MgCu3 (P6_3/mmc, No. 194) by DFT (r2SCAN) -> energy above the ground-state hull 57 meV atom⁻¹, cohesion energy 3.39 eV atom⁻¹, total density of states (TDOS) at E_F 0.25 per eV per atom, bare Sommerfeld coefficient 2.32 mJ/(mol K²), crystallographic density D_x 6.87 g/cm3
Cu2AlSe3 (Cc, No. 9) by DFT (r2SCAN) -> energy above the ground-state hull 0.0 meV atom⁻¹, cohesion energy 3.73 eV atom⁻¹, total density of states (TDOS) at E_F 0.52 per eV per atom, bare Sommerfeld coefficient 7.44 mJ/(mol K²), crystallographic density D_x 5.10 g/cm3
Cu6FeSnS8 (F-43m) by DFT (r2SCAN) -> energy above the ground-state hull 12 meV atom⁻¹, cohesion energy 3.85 eV atom⁻¹, total density of states (TDOS) at E_F 0.56 per eV per atom, bare Sommerfeld coefficient 21.0 mJ/(mol K²), crystallographic density D_x 4.57 g/cm3, ΔE_f with SOC -0.414 eV atom⁻¹
Sr4Fe3IrSi4 (Pm) by r2SCAN+rVV10 -> energy above the ground-state hull 114 meV atom⁻¹, cohesion energy 4.51 eV atom⁻¹, total density of states (TDOS) at E_F 0.41 per eV per atom, bare Sommerfeld coefficient 11.5 mJ/(mol K²), crystallographic density D_x 4.79 g/cm3, ΔE_f with SOC -0.386 eV atom⁻¹
Ca2Al2Ge3 (C2/m, No. 12) by DFT (r2SCAN) -> energy above the ground-state hull 41 meV atom⁻¹, cohesion energy 3.80 eV atom⁻¹, total density of states (TDOS) at E_F 0.31 per eV per atom, bare Sommerfeld coefficient 5.11 mJ/(mol K²), crystallographic density D_x 3.68 g/cm3
MgZn2Rh3O8 (R-3m, No. 166) by DFT (r2SCAN) -> energy above the ground-state hull 0.0 meV atom⁻¹, cohesion energy 4.58 eV atom⁻¹, total density of states (TDOS) at E_F 0.13 per eV per atom, bare Sommerfeld coefficient 4.3 mJ/(mol K²), crystallographic density D_x 6.47 g/cm3
Ba2Pd6InGe (C2/m, No. 12) by DFT (r2SCAN) -> energy above the ground-state hull 43 meV atom⁻¹, cohesion energy 4.12 eV atom⁻¹, total density of states (TDOS) at E_F 0.36 per eV per atom, bare Sommerfeld coefficient 8.4 mJ/(mol K²), crystallographic density D_x 7.97 g/cm3
Au2AgAl (I4/mmm, No. 139) by DFT (r2SCAN) -> energy above the ground-state hull 63 meV atom⁻¹, cohesion energy 3.52 eV atom⁻¹, total density of states (TDOS) at E_F 0.25 per eV per atom, bare Sommerfeld coefficient 2.36 mJ/(mol K²), crystallographic density D_x 13.14 g/cm3, ΔE_f with SOC -0.200 eV atom⁻¹
BaCa2Zn2 (Cmmm) by DFT (r2SCAN) -> energy above the ground-state hull 22 meV atom⁻¹, cohesion energy 2.01 eV atom⁻¹, total density of states (TDOS) at E_F 0.84 per eV per atom, bare Sommerfeld coefficient 9.85 mJ/(mol K²), crystallographic density D_x 3.45 g/cm3
Th2CuSi3 (P-6m2, No. 187) by DFT (r2SCAN) -> energy above the ground-state hull 12 meV atom⁻¹, cohesion energy 5.68 eV atom⁻¹, total density of states (TDOS) at E_F 0.37 per eV per atom, bare Sommerfeld coefficient 5.22 mJ/(mol K²), crystallographic density D_x 8.39 g/cm3, ΔE_f with SOC -0.725 eV atom⁻¹
Zr6Cu5Zn (Immm, No. 71) by DFT (r2SCAN) -> energy above the ground-state hull 49 meV atom⁻¹, cohesion energy 4.73 eV atom⁻¹, total density of states (TDOS) at E_F 0.53 per eV per atom, bare Sommerfeld coefficient 14.9 mJ/(mol K²), crystallographic density D_x 7.33 g/cm3
ScTi2Ta (P4/mmm, No. 123) by DFT (r2SCAN) -> energy above the ground-state hull 102 meV atom⁻¹, cohesion energy 5.24 eV atom⁻¹, total density of states (TDOS) at E_F 1.10 per eV per atom, bare Sommerfeld coefficient 10.40 mJ/(mol K²), crystallographic density D_x 6.86 g/cm3, ΔE_f with SOC 0.098 eV atom⁻¹
CrAs3 (Im-3) by DFT (r2SCAN) -> energy above the ground-state hull 1 meV atom⁻¹, cohesion energy 3.23 eV atom⁻¹, total density of states (TDOS) at E_F 0.12 per eV per atom, bare Sommerfeld coefficient 1.16 mJ/(mol K²), crystallographic density D_x 5.65 g/cm3
HfTiAu6 (Pmm2, No. 25) by DFT (r2SCAN) -> energy above the ground-state hull 26 meV atom⁻¹, cohesion energy 4.38 eV atom⁻¹, total density of states (TDOS) at E_F 0.40 per eV per atom, bare Sommerfeld coefficient 7.44 mJ/(mol K²), crystallographic density D_x 16.74 g/cm3, ΔE_f with SOC -0.458 eV atom⁻¹
CaPdZn (P-62m, No. 189) by DFT (r2SCAN) -> energy above the ground-state hull 36 meV atom⁻¹, cohesion energy 3.16 eV atom⁻¹, total density of states (TDOS) at E_F 0.34 per eV per atom, bare Sommerfeld coefficient 2.37 mJ/(mol K²), crystallographic density D_x 5.92 g/cm3
ZrIn2Sb (P4mm) by DFT (r2SCAN) -> energy above the ground-state hull 113 meV atom⁻¹, cohesion energy 3.58 eV atom⁻¹, total density of states (TDOS) at E_F 0.41 per eV per atom, bare Sommerfeld coefficient 3.84 mJ/(mol K²), crystallographic density D_x 7.73 g/cm3, ΔE_f with SOC -0.324 eV atom⁻¹
YScAu (P-62m) by DFT (r2SCAN) -> energy above the ground-state hull 23 meV atom⁻¹, cohesion energy 4.57 eV atom⁻¹, total density of states (TDOS) at E_F 0.54 per eV per atom, bare Sommerfeld coefficient 3.84 mJ/(mol K²), crystallographic density D_x 7.67 g/cm3, ΔE_f with SOC -0.750 eV atom⁻¹
Mg2Pd3Ga2 (C2/m, No. 12) by DFT (r2SCAN) -> energy above the ground-state hull 21 meV atom⁻¹, cohesion energy 3.70 eV atom⁻¹, total density of states (TDOS) at E_F 0.27 per eV per atom, bare Sommerfeld coefficient 4.41 mJ/(mol K²), crystallographic density D_x 7.34 g/cm3
Ta3W2Mo (Cmmm) by DFT (r2SCAN) -> energy above the ground-state hull 11 meV atom⁻¹, cohesion energy 7.70 eV atom⁻¹, total density of states (TDOS) at E_F 0.72 per eV per atom, bare Sommerfeld coefficient 10.26 mJ/(mol K²), crystallographic density D_x 16.65 g/cm3, ΔE_f with SOC -0.133 eV atom⁻¹
cubic Laves phase LuCo2 by DFT (r2SCAN) -> energy above the ground-state hull 0.0 meV atom⁻¹, cohesion energy 4.79 eV atom⁻¹, total density of states (TDOS) at E_F 1.10 per eV per atom, bare Sommerfeld coefficient 7.80 mJ/(mol K²), crystallographic density D_x 11.09 g/cm3 [lab value: Sommerfeld coefficient 26.55 mJ/(mol K²) (zero field, at 0 K, low-temperature heat capacity)]
Y2Au4AlSi3 (P-4m2, No. 115) by DFT (r2SCAN) -> energy above the ground-state hull 12 meV atom⁻¹, cohesion energy 4.61 eV atom⁻¹, total density of states (TDOS) at E_F 0.23 per eV per atom, bare Sommerfeld coefficient 5.5 mJ/(mol K²), crystallographic density D_x 9.62 g/cm3, ΔE_f with SOC -0.697 eV atom⁻¹
Hf9W4S (P63/mmc) by DFT (r2SCAN) -> energy above the ground-state hull 14 meV atom⁻¹, cohesion energy 6.88 eV atom⁻¹, total density of states (TDOS) at E_F 0.74 per eV per atom, bare Sommerfeld coefficient 24.5 mJ/(mol K²), crystallographic density D_x 14.13 g/cm3, ΔE_f with SOC -0.305 eV atom⁻¹
PrNiZn (P-62m, No. 189) by DFT (r2SCAN) -> energy above the ground-state hull 10 meV atom⁻¹, total density of states (TDOS) at E_F 0.66 per eV per atom, bare Sommerfeld coefficient 4.71 mJ/(mol K²), crystallographic density D_x 7.62 g/cm3
Mg2RhGeSi (C2/m, No. 12) by DFT (r2SCAN) -> energy above the ground-state hull 34 meV atom⁻¹, cohesion energy 4.00 eV atom⁻¹, total density of states (TDOS) at E_F 0.26 per eV per atom, bare Sommerfeld coefficient 3.00 mJ/(mol K²), crystallographic density D_x 4.91 g/cm3
SrY3Fe (Pm-3m) by DFT (r2SCAN) -> energy above the ground-state hull 190 meV atom⁻¹, cohesion energy 3.58 eV atom⁻¹, total density of states (TDOS) at E_F 0.74 per eV per atom, bare Sommerfeld coefficient 8.75 mJ/(mol K²), crystallographic density D_x 4.17 g/cm3
Rh3Sn7 (Im-3m, No. 229) by DFT (r2SCAN) -> energy above the ground-state hull 30 meV atom⁻¹, cohesion energy 4.25 eV atom⁻¹, total density of states (TDOS) at E_F 0.37 per eV per atom, bare Sommerfeld coefficient 8.7 mJ/(mol K²), crystallographic density D_x 9.07 g/cm3, ΔE_f with SOC -0.331 eV atom⁻¹
Ti2W2C3 (C2/m, No. 12) by DFT (r2SCAN) -> energy above the ground-state hull 57 meV atom⁻¹, cohesion energy 7.46 eV atom⁻¹, total density of states (TDOS) at E_F 0.32 per eV per atom, bare Sommerfeld coefficient 5.32 mJ/(mol K²), crystallographic density D_x 10.54 g/cm3, ΔE_f with SOC -0.567 eV atom⁻¹
Ba3AuBi3 (Imm2, No. 44) by r2SCAN+rVV10 -> energy above the ground-state hull 114 meV atom⁻¹, cohesion energy 3.50 eV atom⁻¹, total density of states (TDOS) at E_F 0.13 per eV per atom, bare Sommerfeld coefficient 2.10 mJ/(mol K²), crystallographic density D_x 7.71 g/cm3, ΔE_f with SOC -0.908 eV atom⁻¹
La2MgRh5B2 (P4/mbm, No. 127) by DFT (r2SCAN) -> energy above the ground-state hull 55 meV atom⁻¹, cohesion energy 5.58 eV atom⁻¹, total density of states (TDOS) at E_F 0.34 per eV per atom, bare Sommerfeld coefficient 8.0 mJ/(mol K²), crystallographic density D_x 8.87 g/cm3
BaPdPtSn2 (P4/nmm, No. 129) by DFT (r2SCAN) -> energy above the ground-state hull 0.0 meV atom⁻¹, cohesion energy 4.50 eV atom⁻¹, total density of states (TDOS) at E_F 0.51 per eV per atom, bare Sommerfeld coefficient 6.00 mJ/(mol K²), crystallographic density D_x 9.24 g/cm3, ΔE_f with SOC -0.814 eV atom⁻¹
YScTe (P4/nmm, No. 129) by r2SCAN+rVV10 -> energy above the ground-state hull 0.0 meV atom⁻¹, cohesion energy 4.74 eV atom⁻¹, total density of states (TDOS) at E_F 0.45 per eV per atom, bare Sommerfeld coefficient 3.21 mJ/(mol K²), crystallographic density D_x 5.80 g/cm3, ΔE_f with SOC -1.050 eV atom⁻¹
BaCuAgGe2 (I-4m2, No. 119) by DFT (r2SCAN) -> energy above the ground-state hull 64 meV atom⁻¹, cohesion energy 3.63 eV atom⁻¹, total density of states (TDOS) at E_F 0.36 per eV per atom, bare Sommerfeld coefficient 4.25 mJ/(mol K²), crystallographic density D_x 7.00 g/cm3